| Compound | Symmetry | Theory | Result |
|---|---|---|---|
| cubic sodium thiophosphate | - | r2SCAN+D3(BJ) | cell volume V (Z = 2) 327.7 Å³ |
| NiBe | Pm-3m | DFT (PBEsol) | volume of the conventional unit cell (2 atoms) 17.26 Å³ |
| Ni13As2 | No. 2 | DFT (r2SCAN) | cell volume 164.7 Å³; number of formula units Z 1 |
| bismuth oxyiodate | No. 29 | DFT (r2SCAN) | volume of the conventional unit cell 361.7 Å³; number of atoms in the cell 24 |
| Lu2MoO5 | No. 12 | DFT (r2SCAN) | cell volume V 404.2 Å³; number of formula units Z 4 |
| Ba6La2Co4O15 | No. 9 | r2SCAN+U | conventional cell volume 1726 Å³; number of atoms in the cell 108; volume per atom 15.98 Å³ |
| V6O11 | P-1 | r2SCANh | volume of the conventional unit cell 339.7 Å³; number of formula units Z 2 |
| In4ScAlAs2N4 | No. 156 | DFT (PBEsol) | conventional cell volume (12 atoms) 213.5 Å³ |